Sr2La4Pd3Pt3 in I4/mmm was studied in r2SCAN, where its conventional cell volume (Z = 2) equals 597.2 Å³.

CaLiAs in I4/mmm was studied in OFR2, where its conventional cell volume (Z = 4) equals 254.9 Å³ and its volume per atom equals 21.24 Å³.

Ba2SrSb2 in P-3m1 was studied in PET-OMat-S (machine-learned potential), where its conventional cell volume (Z = 1) equals 218.3 Å³.

Within revTPSS, cubic SrTiO3 in Pm-3m is found to have a conventional cell volume (5 atoms) of 60.63 Å³ and a volume per atom of 12.13 Å³.

high-temperature V3O5 in C2/c was studied in r2SCAN, where its conventional cell volume (Z = 4) equals 325.0 Å³ and its volume per atom equals 10.16 Å³.

Within rVV10, Bi2Te2Se in Cm is found to have a conventional cell volume (20 atoms) of 692.5 Å³.

Within PBEsol, MgZn3Se2TeS in Cm is found to have a conventional cell volume of 381.0 Å³ and a number of formula units Z of 2.

Sn2GeSi in R3m was studied in PET-MAD-S 1.6 (machine-learned potential), where its conventional cell volume (hexagonal axes) equals 678.8 Å³ and its number of atoms in the cell equals 24.

CoMnFeO4 in Imma was studied in r2SCAN+U, where its conventional cell volume (Z = 4) equals 297.4 Å³ and its volume per atom equals 10.62 Å³.

Within MS-B86bl, Mn2PdGe in P4/mmm is found to have a conventional cell volume of 58.97 Å³ and a number of atoms in the cell of 4.

Within r2SCAN, Mn3Fe2 in R-3m is found to have a conventional cell volume (hexagonal axes) of 202.7 Å³ and a number of formula units Z of 3.

Ge3C in R3m was studied in LDA, where its conventional cell volume (hexagonal axes, 12 atoms) equals 200.3 Å³.

LaCuAsCl in R3m was studied in revPBE, where its conventional cell volume (hexagonal axes) equals 426.6 Å³ and its number of formula units Z equals 3.

Within rVV10, BiTeBr in Pnma is found to have a conventional cell volume (12 atoms) of 411.7 Å³.

Within rVV10, MgMnSi in P4/nmm is found to have a conventional cell volume of 93.39 Å³ and a number of formula units Z of 2.

AgGeSeS2 in C2/m was studied in r2SCAN+D3(BJ), where its conventional cell volume equals 460.3 Å³ and its number of formula units Z equals 4.

Within SevenNet-l3i5 (machine-learned potential), Lu5Se4O in I4/mmm is found to have a conventional cell volume (Z = 2) of 417.7 Å³.

HgAsSb in P3m1 was studied in SevenNet-0+D3(BJ) (machine-learned potential), where its conventional cell volume (Z = 1) equals 73.85 Å³.

Sc5Co2In4 in Pbam was studied in SevenNet-l3i5 (machine-learned potential), where its conventional cell volume equals 438.9 Å³ and its number of atoms in the cell equals 22.

Zn4SiGe3O12 in Cm was studied in PBEsol, where its conventional cell volume equals 525.9 Å³, its number of formula units Z equals 2 and its volume per atom equals 13.15 Å³.

Within r2SCAN, K3CuO4 in Immm is found to have a conventional cell volume of 274.4 Å³ and a number of atoms in the cell of 16.

Within rVV10, La3Se4 in R-3m is found to have a conventional cell volume (hexagonal axes) of 674.3 Å³, a number of atoms in the cell of 21 and a volume per atom of 32.11 Å³.

SrIr6SiSb3 in P-6m2 was studied in r2SCAN, where its conventional cell volume (11 atoms) equals 193.8 Å³.

Within r2SCAN, B-Ta2O5 in C2/c is found to have a conventional cell volume (28 atoms) of 335.2 Å³.